Calculated properties

formula	space group	system	theory	electronic heat capacity coefficient γ [mJ/(mol K²)]
trigonal ordered MoSSe0.5Te0.5	P3m1	-	PBEsol+DMFT	2.817
orthorhombic CrAlZr6O2	Amm2	under 8 GPa pressure	PBEsol+DMFT	17.47
monoclinic CoFe3Mn	Cm	-	PBEsol+DMFT	34.370
hexagonal Ni11Ir	P-62m	-	PBEsol+DMFT	149.6